1. LiLaMo2O8 (space group I-4, #82): DFT-r2SCAN net spin moment 0.00 μB/atom
2. NbS2Cl2 (space group C2/m): r2SCAN+D3 net spin moment 0.00 μB/atom
3. Ac3HfAs5 (space group P-62m, #189): DFT-r2SCAN net spin moment 0.00 μB/atom
4. AgSO4 (silver(II) sulphate) (space group I-4, #82): r2SCAN+rVV10 net spin moment 0.00 μB/atom
5. LuScO3 (lutetium scandium oxide) (space group R3c, #161): DFT-PBE net spin moment 0.00 μB/atom
6. Ba2YGaPo5 (space group Cmc21): DFT-r2SCAN net spin moment 0.00 μB/atom
7. GaNbTe (space group I4/mmm, #139): DFT-r2SCAN net spin moment 0.04 μB/atom
8. Cs2RbYF6 (space group C2/c, #15): DFT-r2SCAN net spin moment 0.00 μB/atom
9. Cs2KSc3Hf2S10 (space group C2/m, #12): r2SCAN+rVV10 net spin moment 0.00 μB/atom
10. CaMg3Zn2As4 (space group P-3m1, #164): DFT-r2SCAN net spin moment 0.00 μB/atom
11. CaW2O6 (space group Pmn21): DFT-r2SCAN net spin moment 0.00 μB/atom
12. RbBiSi2O6 (space group C2): DFT-r2SCAN net spin moment 0.00 μB/atom
13. KH2BrCl2 (space group Imm2, #44): r2SCAN+rVV10 net spin moment 0.00 μB/atom
14. HoPt4 (space group I4/m): DFT-r2SCAN (remark: 4f moments left out) net spin moment 0.00 μB/atom
15. Li2Ni2Si (space group I41/amd): DFT-r2SCAN net spin moment 0.00 μB/atom
16. CaPb2F6 (space group P-3, #147): DFT-r2SCAN net spin moment 0.00 μB/atom
17. SiPNCl6 (space group P-1, #2): r2SCAN+rVV10 net spin moment 0.00 μB/atom
18. LiZrPtGa (space group F-43m, #216): DFT-r2SCAN net spin moment 0.00 μB/atom
19. TeICl (space group P21/m, #11): optB86b-vdW net spin moment 0.00 μB/atom
20. orthorhombic potassium sulfocyanate: DFT-r2SCAN net spin moment 0.00 μB/atom
21. Li2NiNCl (space group P4/mmm): DFT-r2SCAN net spin moment 0.00 μB/atom
22. HfMoGe (space group Pnma, #62): DFT-r2SCAN net spin moment 0.00 μB/atom
23. LiSc2O3 (space group Immm, #71): DFT-r2SCAN net spin moment 0.00 μB/atom
24. Cs2CoAuF6 (space group I4/mmm): r2SCAN+U net spin moment 0.20 μB/atom
25. CaPt2Ge2 (space group P4/nmm): r2SCAN+rVV10 net spin moment 0.00 μB/atom
26. Cs3TlF4 (space group I4/mmm, #139): r2SCAN+rVV10 net spin moment 0.00 μB/atom
27. LaNiGe2Si (space group I4mm, #107): DFT-r2SCAN net spin moment 0.00 μB/atom
28. KTlAg2Se2 (space group P21/m, #11): DFT-PBEsol net spin moment 0.00 μB/atom
29. Yb2InTaO6 (space group R3, #146): r2SCAN+U net spin moment 0.00 μB/atom
30. AuCu3-type ScIn3 (space group Pm-3m): DFT-r2SCAN net spin moment 0.00 μB/atom
31. KLaSe2 (space group R-3m): r2SCAN+rVV10 net spin moment 0.00 μB/atom
32. WO2I2 (tungsten diiodide dioxide) (space group C2/c, #15): HSE06+D3 net spin moment 0.00 μB/atom